With r2SCAN+rVV10 with HSE06 band edges, we obtain for a cubic ZnS (110)/orthorhombic Sr2SnS4 (100) stack a valence offset (film less substrate) of 0.55 eV and a conduction offset (film less substrate) of 0.37 eV.

With HSE06, we obtain for Sn2TiO4 (No. 164) a lowest optical phonon at the zone centre (negative if imaginary) of -213.6 cm⁻¹.

Calculations on Sc5AsP4 (I4/m) with r2SCAN yield a field gradient Vzz (As) of -1.13 ×10²¹ V/m², a field gradient's asymmetry (As) of 0.00, a quadrupole coupling size (As) of 8.47 MHz, a highest NQR line (As) of 4.23 MHz, a field gradient Vzz (P) of -0.23 ×10²¹ V/m² and a field gradient's asymmetry (P) of 0.04.

With LDA, we obtain for Ga4AlAs2Sb3 (No. 44) a volume of 25.5 Å³ per atom.

With r2SCAN, we obtain for NaAlS2 (No. 15) (fixed InAlS2 cell) (remark: without LO-TO splitting) a top optical phonon of 514 cm⁻¹.

With RPBE, we obtain for B2 RuAl (No. 221) an elastic constant C33 of 303 GPa, an elastic constant C44 of 120 GPa and an elastic constant C66 of 120 GPa.

Calculations on NaCl-type YbS with rev-vdW-DF2 yield a bulk modulus of 69 GPa. Experiment gives YbS (Fm-3m) a bulk modulus of 74 GPa.

Calculations on P6/mmm YGa2(10-11) on P-4m2 InGaP2(100) [zincblende (110)] with r2SCAN+rVV10 (remark: this method failed a lab check: work of separation) yield a work of separation of 1.57 J/m².

With r2SCAN, we obtain for Ge5SSe3Te (No. 107) a hole mass (harmonic mean over directions) of 0.105 m_e.

With r2SCAN+rVV10, we obtain for Rb2Pb2Se2S (No. 12) an energy of formation of -0.88 eV per atom.

Calculations on NiZr2Se4 (C2/m) with r2SCAN yield a plasma frequency of 1.33 eV, a rms Fermi velocity of 2.42 ×10⁵ m/s, a resistivity times mean free path of 74.4 ×10⁻¹⁶ Ω m², a lowest plasma frequency of 0.98 eV, a highest plasma frequency of 1.62 eV and a resistivity times mean free path along best axis of 52.2 ×10⁻¹⁶ Ω m².

With r2SCAN, we obtain for HfTa(PO4)3 (No. 161) (remark: signs depend on the cell's orientation) a piezoelectric stress coefficient (e15) of -0.01 C/m², a piezoelectric stress coefficient (e22) of 0.05 C/m², a piezoelectric stress coefficient (e31) of 0.07 C/m² and a piezoelectric stress coefficient (e33) of -0.02 C/m².

Calculations on Na2SrMgBi2 (No. 26) (temp. 300 K) with r2SCAN+rVV10 yield a cubic forces at classical thermal displacements percent of harmonic of 22, a four phonon percent of heat carrying phonons scattering of 12 and a tunnelling percent of conductivity of 9.

Calculations on Ba6Se5 (C2/m) with r2SCAN+rVV10 yield an electrons per atom (filled shells, Ba 5p) of 6.0, a band centre from the Fermi level (filled shells, Ba 5p) of -14.68 eV, an electrons per atom (filled shells, Se 4p) of 5.4 and a band centre from the Fermi level (filled shells, Se 4p) of -3.62 eV.

Calculations on the Mo self-interstitial in β-MgMoO4 with r2SCAN with HSE06 band edges yield a transition level above valence band (+5/+4) of 0.72 eV, a transition level below conduction band (+5/+4) of 4.47 eV, a transition level above valence band (+4/+3) of 1.48 eV and a transition level below conduction band (+4/+3) of 3.71 eV.

With PBEsol, we obtain for ZrCoGa5 (No. 123) a shear modulus of 63 GPa and a Young's modulus of 162 GPa.

With r2SCAN, we obtain for YMn6Ga2Sn4 (P6/mmm) an interband ε2 (0.5 eV) of 84, an interband ε2 (0.75 eV) of 58, an interband ε2 (1 eV) of 44, an interband ε2 (1.25 eV) of 31, an interband ε2 (1.5 eV) of 25 and an interband ε2 (2 eV) of 19.

Calculations on KNbSe2(0001) surface (No. 194) with r2SCAN+rVV10 (remark: may be polar) yield a surface energy of 1.12 J/m².

Calculations on Ge4NbN7 (No. 216) with HSE06 yield a calculated least direct gap of 2.27 eV.

With r2SCAN, we obtain for ordered Sn0.5Si0.125Ge0.375 (No. 160) a lowest optical phonon at the zone centre (negative if imaginary) of 33.47 cm⁻¹.

Calculations on TaRu2P (No. 63) with r2SCAN yield a field gradient Vzz (Ta) of -3.61 ×10²¹ V/m², a field gradient's asymmetry (Ta) of 0.92, a quadrupole coupling size (Ta) of 277 MHz, a highest NQR line (Ta) of 54.0 MHz, a field gradient Vzz (Ru) of -3.80 ×10²¹ V/m² and a field gradient's asymmetry (Ru) of 0.26.

Calculations on Ag4AuF (P4/mmm) with r2SCAN yield a resistivity times mean free path along worst axis of 62.7 ×10⁻¹⁶ Ω m².

Calculations on Pb2Si3 (C2/m) with r2SCAN (remark: without LO-TO splitting) yield a top optical phonon of 470 cm⁻¹.

With r2SCAN, we obtain for Cd2BeO3 (No. 63) a net moment of 0.00 μB per atom.

With r2SCAN+U, we obtain for MgMn2(BO3)2 (No. 146) a hole mass (in the ab plane) of 6.1 m_e and a hole mass (along c) of 4.5 m_e.

With DD-RSH-CAM, we obtain for a S vacancy in 2H-MoS2 (No. 194) a transition level above valence band (0/-1) of 0.81 eV and a transition level below conduction band (0/-1) of 0.66 eV.

Calculations on C4H9ClO2S (No. 14) with r2SCAN + SOC yield a valence spin splitting of 0.00 meV, a valence spin splitting coefficient α of 0.00 eV Å, a conduction spin splitting of 0.00 meV and a conduction spin splitting coefficient α of 0.00 eV Å.

With r2SCAN+rVV10, we obtain for KBiGe2Cl8 (P-1) an energy of formation of -1.24 eV per atom.

Calculations on Ca2Pt3AuZn4 (P-4m2) with r2SCAN yield a mean Bader charge (Ca) of 1.46 e, a mean Bader charge (Pt) of -1.20 e, a mean Bader charge (Au) of -0.61 e and a mean Bader charge (Zn) of 0.32 e.

With HISS, we obtain for Sr substituting for K in K2HfTaO6 (Fm-3m) (1 in 8) a density of states within about 0.4 eV of the Fermi level of 0.334 states/eV per atom.

With r2SCAN+rVV10, we obtain for chalcopyrite AgInTe2(101) surface a surface energy of 0.41 J/m².

With r2SCAN, we obtain for Ca2LaAg2 (No. 127) a permittivity at 633 nm (ε1) of -6.5 and a permittivity at 633 nm (ε2) of 14.